DFT results

* fluorite-type SrCl2 in Fm-3m: the Bethe-Salpeter equation for an X-ray absorption spectrum (on r²SCAN's bands) BSE-calculated cross-section σ at the first peak of the chlorine K-edge NEXAFS spectrum 0.30 Mb